Simulation summary

Formula  Symmetry  Theory  Result
InGa5N6  P3m1  PET-OMat-S (machine-learned potential)  cell volume (Z = 1) 149.3 Å³
Nb4N5  I4/m  PBE  unit cell volume (18 atoms) 202.6 Å³
Nb3Mo2CrC2N4  Cm  r2SCAN  cell volume V 247.7 Å³; number of atoms in the cell 24
Cu2ZnSiO4  I-4  r2SCAN  unit cell volume (16 atoms) 178.2 Å³
C6H6BIO2  P-1  HSE06+D3  unit cell volume 386.9 Å³; number of formula units Z 2; volume per atom 12.09 Å³
Au4N3Br2Cl  C2  PBE  unit cell volume (Z = 2) 416.0 Å³
Ag3(PO4)2  P-1  r2SCAN  unit cell volume 170.7 Å³; number of atoms in the cell 13
HgInN3O6  R3  PBEsol  cell volume V (hexagonal axes, 33 atoms) 489.1 Å³